Simulation summary

formula & symmetry & method & result \\
\hline
wurtzite GaP & - & PET-MAD-S 1.6+D3(BJ) (machine-learned potential) & unit cell volume (Z = 2) 79.76 Å³ \\
Cr$_7$FeN$_8$ & P2/m, No. 10 & DFT (r2SCAN) & unit cell volume 143.0 Å³; number of atoms in the cell 16 \\
SbNbSe$_4$ & P2/m, No. 10 & PBE+D3(BJ) & volume of the unit cell (Z = 1) 144.1 Å³ \\
TiCa$_2$GeO$_6$ & Fm$\bar{3}$m, No. 225 & OFR2 & volume of the unit cell 435.3 Å³; number of atoms in the cell 40 \\
BiLiS$_2$ & P4/mmm, No. 123 & MACE-MPA-0 (machine-learned potential) & cell volume V 87.88 Å³; number of atoms in the cell 4 \\
Ag$_2$MgGeS$_4$ & P$\bar{4}$2m, No. 111 & r2SCAN+rVV10 & conventional cell volume (8 atoms) 176.5 Å³ \\
MoW & Imma, No. 74 & EAM (force field) & unit cell volume 127.0 Å³; number of atoms in the cell 8 \\
SbGa$_4$PAs$_4$ & Cm, No. 8 & SevenNet-l3i5+D3(BJ) (machine-learned potential) & volume of the conventional unit cell 473.4 Å³; number of formula units Z 2 \\
hcp Cd & - & PET-MAD-S 1.6 (machine-learned potential) & conventional cell volume 44.55 Å³; number of atoms in the cell 2 \\
PbTlCsBr$_6$ & F$\bar{4}$3m, No. 216 & DFT (r2SCAN) & conventional cell volume 1281 Å³; number of formula units Z 4; volume per atom 35.58 Å³ \\
C$_{10}$H$_{10}$O$_4$Se$_2$ & P$\bar{1}$, No. 2 & r2SCAN+D3(BJ) & cell volume V (26 atoms) 265.0 Å³ \\
Ba$_2$GeSe$_4$ & P2$_1$/m, No. 11 & r2SCAN+rVV10 & volume of the conventional unit cell (14 atoms) 429.5 Å³ \\
ThMn6Ga2Sn4 & P6/mmm & DFT (r2SCAN) & unit-cell volume (13 atoms) 247.1 Å³; volume per atom 19.01 Å³ \\
PtZn3 & I4/mmm & OFR2 & unit cell volume (Z = 2) 110.1 Å³ \\
Bi$_2$TlBr$_7$ & P$\bar{1}$, No. 2 & HSEsol & unit-cell volume 681.8 Å³; number of atoms in the cell 20 \\
Sn$_2$In$_2$Ag & I4/mmm, No. 139 & DFT (PBEsol) & cell volume V 239.8 Å³; number of atoms in the cell 10 \\